Computed values

r2SCAN+rVV10 predicts that monoclinic La₆SbTe₅ (C2/m, No. 12) has an average Bader volume of La of 24.8 Å^3, an average Bader volume of Sb of 43.9 Å^3 and an average Bader volume of Te of 42.9 Å^3.
DFT-HSE06 predicts that tetragonal CaCo₂Ga₂ (I4/mmm, No. 139) has a C33 of 111.5 GPa, a C44 of 32.43 GPa, a ν (Hill average) of 0.253, a v_L (polycrystal) of 4.962 km s⁻¹, a polycrystalline transverse sound velocity of 2.852 km s⁻¹ and an elastic-constant Debye temperature T_D of 370.0 K.